Computed values

C10H8N2O2 (C2/c) was studied in r2SCAN+rVV10, where its computed electronic band gap equals 2.90 eV.
Within hybrid DFT (HSE06), BaAuAgGe₂ (F222) is found to have a computed electronic band gap of 0.00 eV.